| compound | symmetry | case | theory | result |
|---|---|---|---|---|
| Mg3Au2Cu | Cmmm | - | r2SCAN | lowest optical phonon frequency at Γ (imaginary shown as negative) 38.45 cm⁻¹ |
| MoPdNi2Ge2 | P4mm, tetragonal | uniaxial strain ε = -0.5% along [001] | r2SCAN | lowest optical phonon frequency at Γ (imaginary shown as negative) 97.68 cm⁻¹ |
| chalcopyrite AgInS2 | I-42d | +4.5% shear strain between [100] and [001] | HSE06 | lowest optical phonon frequency at Γ (imaginary shown as negative) 39.10 cm⁻¹ |
| RhPdZnGe | P4mm | - | PET-OMat-S (machine-learned potential) | lowest optical phonon frequency at Γ (imaginary shown as negative) 70.87 cm⁻¹ |
| CaRuAs | P-6m2 | - | SevenNet-l3i5 (machine-learned potential) | lowest optical phonon frequency at Γ (imaginary shown as negative) 50.07 cm⁻¹ |
| Ca4Au2SbP | P2/m | on the lattice of Ca4Au2AsP | PET-OMat-S (machine-learned potential) | lowest optical phonon frequency at Γ (imaginary shown as negative) -28.04 cm⁻¹ |
| Sr3SSe2 | P-3m1 | - | r2SCAN | lowest optical phonon frequency at Γ (imaginary shown as negative) 79.66 cm⁻¹ |
| PbZnS2 | Pmn21, orthorhombic | - | PET-OMAD-S (machine-learned potential) | lowest optical phonon frequency at Γ (imaginary shown as negative) 29.58 cm⁻¹ |
| Ni2Ga2Si | P-3m1, trigonal | - | PBEsol | lowest optical phonon frequency at Γ (imaginary shown as negative) 144.9 cm⁻¹ |
| Y6In2GaP3 | C2/m, monoclinic | -0.5% biaxial strain parallel to (010) | PET-OMat-S (machine-learned potential) | lowest optical phonon frequency at Γ (imaginary shown as negative) 46.70 cm⁻¹ |
| ordered Rb0.5Na0.5LiS | P4mm, tetragonal | - | PET-OMat-S (machine-learned potential) | lowest optical phonon frequency at Γ (imaginary shown as negative) 79.46 cm⁻¹; directionally averaged lattice thermal conductivity κ_L at room temperature 1.643 W m-1 K-1; lattice thermal conductivity perpendicular to the c axis at room temperature 2.043 W m-1 K-1; c-axis lattice thermal conductivity at room temperature 0.842 W m-1 K-1; κ_l,avg (300 K, no isotope scattering) 1.652 W m-1 K-1 |
| TiNb3C4 | Pm-3m | on the lattice of Nb3CrC4 | SevenNet-0 (machine-learned potential) | lowest optical phonon frequency at Γ (imaginary shown as negative) 118.6 cm⁻¹ |